| compound | symmetry | case | method | remark | result |
|---|---|---|---|---|---|
| Al3PdCa2 | R-3m | In-for-Al substitution, on 1 of 12 sublattice sites | r2SCAN meta-GGA | - | substitution energy 0.00 eV |
| Y3CuAl3Sn2 | P-62m | - | r2SCAN meta-GGA | - | resistivity times mean free path along worst axis 26.0 ×10⁻¹⁶ Ω m² |
| LaPd2H3 | Cc | - | r²SCAN shifted to the HSE06 gap | - | calculated onset above band gap 0.09 eV; onset of direct absorption at 10 per μm 1.64 eV; direct absorption at 589 nm 36 per μm; efficiency of an ideal solar cell 0.5 μm thick by direct absorption 29.2 % |
| La2O2Te | I4/mmm | antisite Te on the O sublattice, optimal growth conditions for forming the defect | r²SCAN with HSE06 band edges | - | formation energy with Fermi level in mid gap 4.73 eV |
| cubic antiperovskite ZnNi3N(211) surface | - | nonmagnetic calculation | r2SCAN meta-GGA | - | surface energy 1.89 J/m2 |
| GaBa2O3 | P-1 | - | r2SCAN meta-GGA | - | net magnetic moment 0.00 μB/atom |
| C5H12F5N2P | Cc | - | r²SCAN+rVV10 shifted to the HSE06 gap | - | refractive index at 589 nm (at 27° from c) 1.49; refractive index at 589 nm (along b) 1.59; refractive index at 589 nm (at 35° from a) 1.65 |
| K2CsB4PO10 | P-1 | - | r2SCAN meta-GGA | - | electron density of states mass 0.56 m_e; effective density of conduction states at 300 K 1.1e+19 per cm³; distance to the next conduction band 0.88 eV; hole mass 38 m_e; hole density of states mass 18 m_e; effective density of valence states at 300 K 2e+21 per cm³ |
| NbTi2B6 | P6/mmm | spin-orbit: if heavy | r2SCAN meta-GGA | - | phonon-limited resistivity at 300 K along the best direction in r2SCAN, with any correction for spin-orbit coupling 5.53 μΩ cm; ratio of the highest to the lowest resistivity by direction in r2SCAN, with any correction for spin-orbit coupling 1.01; phonon-limited resistivity at 77 K by Ziman's formula 0.21 μΩ cm; rise of the phonon-limited resistivity with temperature at 300 K in r2SCAN, with any correction for spin-orbit coupling 0.521 % per K; Drude lifetime of the electrons at 300 K in r2SCAN, with any correction for spin-orbit coupling 22.6 fs; plasma energy in r2SCAN, with any correction for spin-orbit coupling 6.24 eV |
| Mg2In3CrS8 | R-3m | - | r2SCAN meta-GGA | - | electron density of states mass 2.9 m_e; effective density of conduction states at 300 K 1.3e+20 per cm³; distance to the next conduction band of its spin 0.32 eV; hole mass 2.0 m_e; hole density of states mass 5.2 m_e; effective density of valence states at 300 K 3e+20 per cm³ |
| amorphous Y–Ta–Ti–O (13.1 at.% Y, 12.1 at.% Ta, 8.4 at.% Ti and 66.5 at.% O) | - | - | r²SCAN+rVV10 | a learned potential made the glass | density 6.21 g/cm³ |
| SnCrSe2 | P1 | - | r2SCAN meta-GGA | - | electrons per atom (filled shells, Cr 3d) 4.8; band centre from the valence band top (filled shells, Cr 3d) -2.17 eV; electrons per atom (filled shells, Sn 5s) 1.8; band centre from the valence band top (filled shells, Sn 5s) -5.89 eV; electrons per atom (filled shells, Sn 5p) 1.9; electrons per atom (filled shells, Se 4p) 4.6 |
| MnYSi2 | P2_1/m | - | r2SCAN meta-GGA | - | volume 17.4 Å³/atom |
| FeRbSeS | C2/m | - | r2SCAN meta-GGA | - | mean field temperature 1940 K; Curie Weiss temperature -2230 K; magnon bandwidth 232 meV; fastest magnon speed 96 km/s |
| Mo2VGe | P4_2/mmc | - | r2SCAN meta-GGA | - | mean Bader basin volume (V) 11.1 Å³; mean Bader basin volume (Mo) 15.4 Å³; mean Bader basin volume (Ge) 16.1 Å³ |
| Ga2MgSiN4 | I-42m | C in an interstitial position | the study of a defect in HSE06 (with r²SCAN's lattice and size correction) | - | defect's donor level by HSE06, below the conduction-band bottom 1.35 eV; defect's acceptor level by HSE06, above the valence-band top 3.28 eV; defect's deepest level by HSE06, from the nearer band edge 1.59 eV |
| Si | - | pair made of Mn in an interstitial position and a substitutional B atom | HSE06 hybrid DFT | - | binding energy (positive if they attract) (Fermi level at the valence band's top) 0.99 eV; binding energy (positive if they attract) (Fermi level at mid-gap) 0.82 eV; binding energy (positive if they attract) (Fermi level at the conduction band's bottom) 0.43 eV; binding energy (positive if they attract) (between neutral defects) 1.57 eV |
| SrCu3O4 | Cmmm | -1.5% uniaxial strain along [010] | DFT (PBEsol) | - | density of states within about 0.2 eV of the Fermi level 0.321 states/eV per atom; spin polarisation near the Fermi level -0.78 %; largest spin moment on one atom 0.160 μB |
| Ni2FeV3Si3 | Amm2 | - | r2SCAN meta-GGA | - | density 6.18 g/cm³; energy above competing phases 28 meV/atom; cohesive energy 5.20 eV/atom; states at Fermi level 0.32 per eV per atom |
| W6RhNi | Pm-3 | - | MS-B86bl | - | formation energy 0.11 eV/atom |
| ZnIr2Sr | R-3m | - | DFT (PBEsol) | doubtful: two programs disagree under PBEsol | Drude plasma energy (mean over directions) 2.506 eV; resistivity times mean free path, ρλ (along c) 199.8 10⁻¹⁶ Ω m² |
| Ir2NiW | Pmmm | - | r2SCAN meta-GGA | - | electrons per atom (filled shells, W 5d) 4.8; band centre from the Fermi level (filled shells, W 5d) -3.61 eV; electrons per atom (filled shells, Ni 3d) 8.8; band centre from the Fermi level (filled shells, Ni 3d) -1.88 eV; electrons per atom (filled shells, Ir 5d) 7.9; band centre from the Fermi level (filled shells, Ir 5d) -3.62 eV |
| cubic TiC | - | uniaxially strained by -1% along [111] | DFT-LDA | - | density of states within about 0.2 eV of the Fermi level 0.153 states/eV per atom; mean Fermi velocity 5.335 10⁵ m/s; energy relative to the unstrained cell 1.317 meV/atom; uniaxial stress, positive in tension -4.454 GPa |
| Ta4Ag2O11 | R-3c | - | r2SCAN meta-GGA | - | highest polar longitudinal frequency 890 cm-1 |